Calculated properties

YPd3P (I4mm) | r²SCAN | volume of the unit cell (10 atoms) 172.6 Å³
rhombohedral PbZrO3 (R3c) | PBE | volume of the conventional unit cell (hexagonal axes) 444.9 Å³ | number of atoms in the cell 30
Hg2SSe (P3m1) | WC | volume of the unit cell 111.6 Å³ | number of formula units Z 1
CaHf3B8 (P6/mmm) | r²SCAN | conventional cell volume 124.9 Å³ | number of atoms in the cell 12 | volume per atom 10.41 Å³